First-principles data

compound & theory & cell volume V (8 atoms) [Å³] \\
\hline
rock-salt magnesium telluride & HSE12 & 208.1 \\